We ran DFT-r2SCAN on the 193Ir Mössbauer spectrum of Sc3Ir7Si4 (C2/m) and found that its average isomer shift relative to Ir metal is 0.20 mm/s. We ran DFT-r2SCAN on iridium-193 Mössbauer spectra of Rh12Ir3Pt (No. 123) and found that its average isomer shift relative to Ir metal is 0.69 mm/s. We ran DFT-r2SCAN on iridium-193 Mössbauer spectra of Y6Ir5Ga7 (No. 193) and found that its average isomer shift relative to Ir metal is 0.25 mm/s. When iridium-193 Mössbauer spectra of FeIr3Al2 (No. 123) is calculated with DFT-r2SCAN, the average isomer shift relative to Ir metal is -0.38 mm/s.